Calculated properties

compound  symmetry  case  theory  remark  result
rhombohedral CsSbS2  R-3m  -  DFT (PBEsol)  -  conduction-band effective mass 0.23 m_0
Hf2Pd2GaBi  I-42d  -  r2SCAN meta-GGA  -  ∂E_g/∂p 6.6 meV/GPa; calculated V(dE_g/dV) -0.83 eV; calculated hydrostatic deformation potential of the lowest direct gap (dE/d ln V) -0.83 eV; bulk modulus 127 GPa
chalcopyrite LiGaTe2  I-42d  (102) facet  r2SCAN+rVV10  -  E_surf 0.5 J m⁻²
cubic SrZrO3 (110) with a tetragonal AlInP2 (100) [zincblende (110)] overlayer  -  -  r2SCAN+rVV10  -  ideal work of separation 2.00 J m⁻²; minimum distance across the interface d_min 1.78 Å; interfacial dipole shift 1.99 eV
tau-boride Ni20AlB14  -  -  r2SCAN meta-GGA  -  ΔH_f -0.3 eV per atom
monolayer MoS2 on Ca2N  -  -  r2SCAN+rVV10  -  work of separation without relaxation 1.496 J m⁻²; monolayer–substrate separation 2.56 Å; contact work function 3.575 eV; change in E_vac after adding the 2D layer 1.044 eV
tetragonal PH4Br  P4/nmm  +3% shear strain between [100] and [001]  rVV10  -  min. optical phonon freq. at Γ (imag. as negative) 59.95 cm^-1
cubic GaBi3  Pm-3m  -  r2SCAN+rVV10  -  ΔH_f 0.2 eV per atom
triclinic Nb2O5  P1  H_i center, in the growth that favours it most  r2SCAN with HSE06 band edges  -  charge-state +1 formation energy (E_F at the VB maximum) -2.64 eV; charge-state 0 formation energy (E_F at the VB maximum) 0.40 eV
orthorhombic Ba3P4 (100) with a monoclinic Cu2GeS3 (010) overlayer  -  -  r2SCAN+rVV10  -  minimum distance across the interface d_min 2.19 Å
tetragonal GaAlN2  I-42d  C_N center  r2SCAN with HSE06 band edges  -  zero-phonon line energy E_ZPL for capture of an electron by the defect with charge 0 2.72 eV; lattice reorganization energy λ (e⁻ capture, initial q = 0) 0.65 eV; average vibrational quantum for electron capture by a centre of charge 0 73 meV; Huang–Rhys factor S (lower bound, electron capture, q = 0) 8.9; configuration-coordinate crossing-point barrier for electron capture by the 0 charge state 1.66 eV; emission peak energy for radiative electron capture in charge state 0 2.07 eV
rhombohedral MgScSe2  R-3m  -  vdW-DF3-opt2  without LO-TO splitting  top zone-centre optical mode 268 cm^-1
monoclinic Fe5Ta3O15  C2/c  (11-2) facet  r2SCAN meta-GGA  perhaps lowered by a distortion  E_surf 1.0 J m⁻²
tetragonal CdAl2Te4  P-42m  on the lattice of ZnAl2Te4  DFT-LDA  -  Hill shear modulus 19.65 GPa; isotropic Young's modulus in the Voigt–Reuss–Hill (VRH) scheme 52.03 GPa; C11 68.11 GPa; C12 48.11 GPa; C13 37.89 GPa
trigonal Sb4SiTe7  P-3m1  holes  HSE06 + SOC  -  Seebeck coefficient at 600 K and a carrier concentration of 1e+18 cm⁻³ 119 uV/K; Seebeck coefficient at 600 K and a carrier concentration of 1e+19 cm⁻³ 236 uV/K; Seebeck coefficient at 600 K and a carrier concentration of 1e+20 cm⁻³ 167 uV/K
tetragonal CrRh3Zn2  P4/mmm  -  r2SCAN meta-GGA  -  total magnetic moment per atom 0.0 μ_B/atom